formula & symmetry & functional & result \\
\hline
CuGaSe$_{2}$ & I$\bar{4}$2m, #121 & DFT-r2SCAN & conventional cell volume 383.2 Å³; number of atoms in the cell 16 \\
beta-brass (CuZn) & Pm-3m & DFT-PBEsol & conventional cell volume 24.85 Å³; number of formula units Z 1 \\
Rb$_{2}$MgCl$_{2}$F$_{2}$ & I4/mmm, #139 & r2SCAN+rVV10 & conventional cell volume (Z = 2) 292.2 Å³ \\
Ti$_{3}$Pt$_{2}$Ni & P2$_{1}$/m, #11 & DFT-PBEsol & conventional cell volume 175.9 Å³; number of formula units Z 2; volume per atom 14.66 Å³ \\
SrCa3Ge2 & Pmc21 & PET-OMat-S (machine-learned potential) & conventional cell volume 356.5 Å³; number of atoms in the cell 12; volume per atom 29.71 Å³ \\
Mg3Mn2Ti5N10 & P21/m & DFT-r2SCAN & conventional cell volume 382.8 Å³; number of formula units Z 2 \\
Sc$_{2}$InSe & R$\bar{3}$m, #166 & DFT-PBEsol & conventional cell volume (hexagonal axes, Z = 3) 260.5 Å³; volume per atom 21.71 Å³ \\
Sr$_{3}$PbSn$_{2}$O$_{9}$ & P$\bar{3}$m1, #164 & DFT-r2SCAN & conventional cell volume (Z = 1) 210.1 Å³ \\
La7Pd3 & P63mc & DFT-PBE & conventional cell volume (Z = 2) 618.8 Å³ \\
Nb$_{2}$CCl$_{2}$ MXene & P$\bar{3}$m1, #164 & DFT-r2SCAN & conventional cell volume (5 atoms) 88.80 Å³ \\
K2Pd2Ge & R-3m & DFT-r2SCAN & conventional cell volume (hexagonal axes, 15 atoms) 506.2 Å³ \\
Zn$_{3}$Pt$_{2}$Ga$_{4}$ & C2/m, #12 & PET-OMat-S (machine-learned potential) & conventional cell volume (Z = 2) 298.3 Å³; volume per atom 16.57 Å³ \\
HfSiO$_{4}$ & Fmmm, #69 & MACE-MPA-0 (machine-learned potential) & conventional cell volume 1151 Å³; number of atoms in the cell 48; volume per atom 23.97 Å³ \\
Li3Pd4Te & I4/mmm & r2SCAN+rVV10 & conventional cell volume 231.0 Å³; number of atoms in the cell 16 \\
ZrMoC$_{2}$ & P$\bar{6}$m2, #187 & PET-OMAD-S (machine-learned potential) & conventional cell volume (4 atoms) 44.65 Å³ \\
CoIn3 & P42/mnm & SevenNet-l3i5 (machine-learned potential) & conventional cell volume 340.8 Å³; number of atoms in the cell 16 \\